Simulation summary

1. Sr5Ca6La intermetallic (Immm): r2SCAN meta-GGA formation energy per atom 0.0 eV per atom
2. VPt8 (I4/mmm): r2SCAN meta-GGA (remark: the magnetic order is undecided) net magnetization 0.0 μ_B/atom
3. NiAs-type BaO (P63/mmc), -2.4% biaxial strain in the (11-20) plane: HSE06 hybrid DFT strong-absorption onset (α = 10 μm⁻¹) 5.139 eV, spectral reflectance at 589 nm 11.03 %, index of refraction at 589 nm 1.994, imaginary part of the refractive index at 589 nm 0.000, index of refraction at 193 nm 2.495, imaginary part of the refractive index at 193 nm 0.804; vs experimental value: unstrained BaO (Fm-3m): refractive index = 1.98 (at 589 nm, made by fusion)
4. Mg3P2 (110) (Ia-3) with a WSi2 (001) (I4/mmm) overlayer: r2SCAN+rVV10 (remark: this method failed a lab check: work of separation) W_sep 1.52 J m⁻²
5. BaSe2S (P-421m): r2SCAN+SOC (remark: The undoped crystal's own electrons and holes change the coefficient by 10 μV/K or more up to 10¹⁸ per cm³ at 900 K, and the second set's often at heavier doping and lower temperature too. Those values hang on the gap, and on giving electrons and holes the same relaxation time. r2SCAN usually makes a gap too narrow. HSE06 gives these bands a gap of 1.86 eV) a-axis electrical conductivity per relaxation time σ/τ of the undoped material at 600 K 4.2e-05 ×10¹⁸ per Ω m s, a-axis electrical conductivity per relaxation time σ/τ of the undoped material at 900 K 0.0052 ×10¹⁸ per Ω m s, intrinsic c-axis conductivity normalised by the relaxation time τ at 600 K 2.2e-05 ×10¹⁸ per Ω m s, intrinsic c-axis conductivity normalised by the relaxation time τ at 900 K 0.0025 ×10¹⁸ per Ω m s
6. MgHfCuIn intermetallic (P4mm): r2SCAN meta-GGA C_abs/V of a small sphere in water (400–700 nm) 11 μm²/μm³, C_abs/V of a small sphere in water (700–1350 nm) 5.9 μm²/μm³
7. Fe14CoNi intermetallic (Cmmm): r2SCAN meta-GGA Co-site V_zz 3.23 ×10²¹ V/m², asymmetry parameter η of the Co EFG tensor 0.21, magnitude of the Co quadrupole coupling constant 32.8 MHz, Co NQR frequency ν_NQR (highest line) 6.99 MHz, Ni-site V_zz 1.58 ×10²¹ V/m², asymmetry parameter η of the Ni EFG tensor 0.34
8. GaBAs2 (R3m): BEEF-vdW formation energy per atom 0.0 eV per atom
9. NaSnH (sodium tin hydride) (P21/m): HSE06 hybrid DFT softest optical mode frequency at q = 0 (negative if unstable) 84.78 cm-1
10. CsKPtSe2 (cesium potassium platinum selenide) (Imm2): r2SCAN+rVV10 number of electrons in occupied 4p states per Se atom 4.8, occupied Se 4p band center relative to the valence band maximum -2.71 eV
11. CaCo2SiP (I4mm): r2SCAN meta-GGA Ca 3d contribution to N(E_F) in states per eV per Ca atom 0.26, Co 3d contribution to N(E_F) in states per eV per Co atom 0.68, Si 3p contribution to N(E_F) in states per eV per Si atom 0.22, P 3p contribution to N(E_F) in states per eV per P atom 0.25
12. Ba2Sb2S5 (Ima2): r2SCAN+SOC spin splitting of the valence band 49 meV, valence-band linear Rashba/Dresselhaus spin-splitting coefficient 1.0 eV Å, conduction band spin-splitting energy 130 meV, k-linear conduction-band spin-splitting coefficient 1.6 eV Å
13. potassium difluoroiodate (Pca21): r2SCAN meta-GGA energy separation between the two highest valence bands 0.00 eV
14. C18H15Cl3O2 (P-1): r2SCAN+rVV10 number of electrons in occupied 2p states per C atom 2.7, occupied C 2p band center relative to the valence band maximum -4.70 eV, number of electrons in occupied 1s states per H atom 0.7, occupied H 1s band center relative to the valence band maximum -5.67 eV, number of electrons in occupied 2p states per O atom 4.2, occupied O 2p band center relative to the valence band maximum -5.31 eV
15. CdAlAsSe (R3m), -3% biaxial strain in the (0001) plane: B3PW91 calculated bandgap energy 2.2 eV
16. Ti2Co2Ag intermetallic (P4/mbm): r2SCAN meta-GGA reflection dip wavelength λ_dip 610 nm, reflectance at the dip 51 %
17. amorphous 83.5Ta2O5-16.5HfO2 (mol%): r2SCAN+rVV10 (remark: a learned potential made the glass) material density 7.700 g/cm^3, elastic modulus 100.585 GPa, mean cation coordination number 5.698, mean bond length 1.975 angstrom, E_form -3.076 eV per atom
18. RbAuSe (rubidium gold selenide) (Cmcm): r2SCAN+rVV10 number of electrons in occupied 4p states per Rb atom 6.0, occupied Rb 4p band center relative to the valence band maximum -11.11 eV, number of electrons in occupied 5d states per Au atom 9.6, occupied Au 5d band center relative to the valence band maximum -3.38 eV, number of electrons in occupied 4p states per Se atom 4.9, occupied Se 4p band center relative to the valence band maximum -2.41 eV
19. CsRb2Ga9 (I-4m2): r2SCAN meta-GGA volume 25 Å³/atom
20. La6Sb4O12Te3 (Fd-3m): r2SCAN meta-GGA Pugh ratio (K/G) 2.29, longitudinal wave speed c_L 4.55 km s⁻¹, transverse wave speed c_T 2.39 km s⁻¹, average acoustic velocity 2.67 km s⁻¹, Debye temperature 296 K, minimum lattice thermal conductivity 0.72 W/mK
21. Y2AgAu3Al4 intermetallic (P-4m2): r2SCAN meta-GGA shear modulus G 40.0 GPa, Young's modulus E 107 GPa, Poisson ratio (ν) 0.34, D_calc 8.39 g/cm^3, bulk modulus B 108 GPa, A^U 0.22
22. Fe11Os5 intermetallic (P4/mmm): r2SCAN meta-GGA calculated bandgap energy 0.0 eV
23. scheelite hafnium germanate, +1.2% uniaxial strain along [100]: PET-OMat-S (machine-learned potential) strain energy per atom 1.415 meV atom⁻¹, uniaxial tensile stress (negative in compression) 3.655 GPa
24. CaLa3In4 (P4/mmm): r2SCAN meta-GGA average Ca Bader charge 1.30 e, average La Bader charge 1.19 e, average In Bader charge -1.22 e